Within r2SCAN, Ti4SnC2 [R-3m] is found to have a plasma frequency of 3.44 eV, a rms Fermi velocity of 3.75 ×10⁵ m/s, a resistivity times mean free path of 18.0 ×10⁻¹⁶ Ω m², a lowest plasma frequency of 1.51 eV, a highest plasma frequency of 4.08 eV and a resistivity times mean free path along best axis of 12.9 ×10⁻¹⁶ Ω m².
Ag5BiSe6 [C2/m] was studied in r2SCAN, where its interband ε2 (0.5 eV) equals 73, its interband ε2 (0.75 eV) equals 41, its interband ε2 (1 eV) equals 23, its interband ε2 (1.25 eV) equals 16, its interband ε2 (1.5 eV) equals 9.8 and its interband ε2 (2 eV) equals 6.6.
Within r2SCAN, NiIrGa [C2/m] is found to have a mean Bader basin volume (Ni) of 10.7 Å³, a mean Bader basin volume (Ir) of 17.6 Å³ and a mean Bader basin volume (Ga) of 10.4 Å³.
SrPtGaGe2 [I-4m2] was studied in r2SCAN, where its volume equals 20 Å³ per atom.
Within r2SCAN+rVV10 shifted to the HSE06 gap, Fr2TiS3 [Cmcm] is found to have a refractive index at 589 nm (along a) of 2.27, a refractive index at 589 nm (along b) of 2.36 and a refractive index at 589 nm (along c) of 2.92.
Within r2SCAN+U, Sr8Mn7TaSe8O48 [C2] (remark: the magnetic order is undecided) is found to have a largest atomic moment of 3.30 μB, a magnetisation of 0.05 T and a lead of parallel spins over the best other order of -1 meV per magnetic atom.
Within r2SCAN, Y2NbRu3 [Cmmm] is found to have an absorption of a small sphere in water (400 to 700 nm) of 11 μm²/μm³ and an absorption of a small sphere in water (700 to 1350 nm) of 4.7 μm²/μm³.
Within r2SCAN, HfCuAu [P4/mmm] is found to have an interband ε2 (3 eV) of 14 and an interband ε2 (5 eV) of 11.